r²SCAN run on trigonal NbPb8Se (space group P-3m1) finished: magnetic moment = 0.00 μB per formula unit
r2SCAN+rVV10 run on PdGeF6 (space group R-3) finished: magnetic moment = 0.00 μB per formula unit
r²SCAN run on Rb2Ca(SeO3)2 (space group R-3m) finished: magnetic moment = 0.00 μB per formula unit
r²SCAN run on rhombohedral RhIrCu2 (space group R-3m) finished: magnetic moment = 0.00 μB per formula unit
r²SCAN run on Sc6RuTe2 (space group P-62m) finished: magnetic moment = 0.00 μB per formula unit
r2SCAN+rVV10 run on orthorhombic SrInPO4 (space group Pnma) finished: magnetic moment = 0.00 μB per formula unit
rVV10 run on trigonal DyGeTe3 (space group P-31m) (remark: another spin order may be lower) finished: magnetic moment = 4.88 μB per formula unit
r²SCAN run on rhombohedral Al3Sn2F17 (space group R-3m) finished: magnetic moment = 0.00 μB per formula unit
r²SCAN run on triclinic CaSnGeO5 (space group P-1) finished: magnetic moment = 0.00 μB per formula unit
r²SCAN run on tetragonal Zr2Ir2PbBi (space group P-4m2) finished: magnetic moment = 0.00 μB per formula unit
r²SCAN run on rhombohedral Bi6TiO14 (space group R32) finished: magnetic moment = 0.00 μB per formula unit
PBEsol run on monoclinic Cu3Ge15O26 (space group Pm) finished: magnetic moment = 0.00 μB per formula unit